{"formula": "CoCuNiS4Sn", "sg": "P21", "xc": "r²SCAN+rVV10", "formation energy from the elements [eV per atom]": -0.43}
{"formula": "Ba2SnO4(001) (I4/mmm) on GaAs(100) (F-43m)", "xc": "r²SCAN+rVV10 with HSE06 band edges", "band offset VBM(Ba2SnO4) − VBM(GaAs) [eV]": -3.04, "band offset CBM(Ba2SnO4) − CBM(GaAs) [eV]": 0.0773}
{"formula": "AgIn4PdSr2", "sg": "Amm2", "xc": "r2SCAN", "n(Pd 4d) per atom summed over filled states": 9.4, "centroid of the occupied Pd 4d PDOS (EF = 0) [eV]": -3.06, "n(Ag 4d) per atom summed over filled states": 9.8, "centroid of the occupied Ag 4d PDOS (EF = 0) [eV]": -5.38, "n(In 5s) per atom summed over filled states": 1.3, "centroid of the occupied In 5s PDOS (EF = 0) [eV]": -5.50}
{"formula": "ordered In0.25Al0.75BO3", "sg": "R32", "xc": "r2SCAN", "energy above the hull (EAH) [meV/atom]": 10, "cohesion energy [eV per atom]": 6.39, "mass density [g/cm³]": 4.07}
{"formula": "ordered Sc2In0.5Ga0.5N", "sg": "P-6m2", "xc": "r2SCAN", "remark": "metallic, and in good metals electrons carry most of the heat", "κe at 300 K (Wiedemann–Franz, PBEsol) [W/m-K]": 22, "Pugh's ratio B/G": 1.44, "speed of sound (longitudinal) [km s⁻¹]": 6.63, "S-wave velocity VS [km s⁻¹]": 3.98, "average acoustic velocity [km s⁻¹]": 4.40, "Debye temperature [K]": 516, "minimum lattice contribution to the thermal conductivity [W/m-K]": 1.3}
{"formula": "CoIrMnSn", "sg": "F-43m", "case": "uniaxially strained by -1% along [110]", "xc": "r2SCAN", "average DOS within approximately ±0.2 eV of the Fermi level [states/eV per atom]": 0.271, "mean Fermi velocity ⟨vF⟩ [10⁵ m/s]": 6.511, "spin polarization near EF [%]": 59.87, "maximum site-projected spin moment [Bohr magnetons]": 3.647}
{"formula": "MgO(100) (Fm-3m) contacted by Nb2AlC(0001) (P63/mmc)", "xc": "r²SCAN+rVV10 with HSE06 band edges", "remark": "this method failed a lab check: a barrier's change between two metals on one substrate", "n-SBH [eV]": 2.68, "p-SBH [eV]": 4.01}
{"formula": "La2Cu7Ga3", "sg": "P2/m", "xc": "r2SCAN", "incompressibility [GPa]": 104}
{"formula": "ordered LaGa0.5Al0.5O3", "sg": "C2/m", "xc": "r2SCAN", "calculated smallest direct gap [eV]": 4.51}
{"formula": "CeF7Zr", "sg": "P21", "xc": "r²SCAN+U", "total magnetic moment per atom [μB per atom]": 0.11}
{"formula": "As2LaPtRh", "sg": "P4/nmm", "xc": "r2SCAN", "DOS at EF with SOC [per eV per atom]": 0.32}
{"formula": "BiSn3", "sg": "P4/mmm", "xc": "r²SCAN+rVV10", "mean Bader charge on tin atoms [e]": 0.06, "mean Bader charge on bismuth atoms [e]": -0.17}
{"formula": "Al4NiRhY2", "sg": "Amm2", "xc": "r2SCAN", "shear modulus of elasticity [GPa]": 53.1, "Young's modulus (Y) [GPa]": 135, "transverse contraction ratio": 0.27, "mass density [g/cm³]": 5.07, "bulk modulus B [GPa]": 93.9, "universal anisotropy index A^U": 0.70}
{"formula": "ordered Sn0.5Ge0.25Si0.25O2", "sg": "I-4", "xc": "SevenNet-0 (machine-learned potential)", "formation energy from the elements [eV per atom]": -1.81}
{"formula": "AgCs2F6Na3", "sg": "C2", "xc": "SevenNet-l3i5 (machine-learned potential)", "lowest q = 0 optical phonon frequency ν_opt (minus sign if imaginary) [1/cm]": 45.84}
{"formula": "Ca2Mn3O8", "sg": "C2/m", "xc": "r²SCAN+U", "r2SCAN+U BTE phonon MFP at 50% thermal conductivity accumulation at 300 K [nm]": 65.6, "four-phonon contribution to the total scattering rate of heat-carrying phonons at 300 K (BTE, r2SCAN+U) [%]": 2.6}
{"formula": "Ag2Al2In", "sg": "P4/mbm", "xc": "r2SCAN", "density of electronic states at εF [per eV per atom]": 0.28}
{"formula": "BaCrO6Te", "sg": "C2", "xc": "r2SCAN", "remark": "without LO-TO splitting", "highest-frequency Γ mode without LO–TO splitting [1/cm]": 711}
{"formula": "CaCoO4Sn", "sg": "Imma", "xc": "r²SCAN+U", "remark": "without LO-TO splitting", "highest-frequency Γ mode without LO–TO splitting [1/cm]": 650}
{"formula": "GeIn2Te4", "sg": "I-42m", "xc": "HSE06+SOC", "Seebeck coefficient S of the undoped material at 300 K [μV K⁻¹]": -177, "Seebeck coefficient S of the undoped material at 600 K [μV K⁻¹]": -98, "Seebeck coefficient S of the undoped material at 900 K [μV K⁻¹]": -74}
{"formula": "O5SrV2", "sg": "Pmmn", "case": "start: r²SCAN", "xc": "spin-polarised G₀W₀@r²SCAN", "energy of the lowest unoccupied d state above the CBM (G0W0 from r2SCAN) [eV]": 0.00}
{"formula": "AlBP2", "sg": "P-4m2", "case": "+1% biaxial (001) strain at constant perpendicular cell length", "xc": "B3LYP", "calculated minimum direct energy gap [eV]": 2.268}
{"formula": "YF3(010) (Pnma) deposited on RuAl(100) (Pm-3m)", "xc": "r²SCAN+rVV10", "remark": "this method missed its lab check", "bulk-crystal DC dielectric constant of the film material in the thickness direction": 8.93, "electronic contribution to the film material's bulk dielectric constant along the normal": 2.59}
{"formula": "YAgHfS4", "sg": "Imma", "xc": "r2SCAN", "clamped-ion dielectric permittivity ε(∞)": 6.88, "lattice contribution to the static dielectric constant": 11.4, "refractive index": 2.62, "double refraction": 0.085, "reflectivity below the band gap": 0.201, "electronic polarizability [Å³ per formula unit]": 25.9}